First-principles data

Formula, Space group, Case, Functional, "Band gap of the bands used, in HSE06 with spin-orbit coupling [eV]"
tetradymite (Bi2Te2S), "R-3m, rhombohedral", "temperature: 600, bands: hse06, carriers: holes, doping: 19", r2SCAN's bands fitted to HSE06's (with spin-orbit coupling), 0.18
SnSb2Te4, "P63mc, hexagonal", "temperature: 600, bands: hse06, carriers: holes, doping: 19", r2SCAN's bands fitted to HSE06's (with spin-orbit coupling), 0.21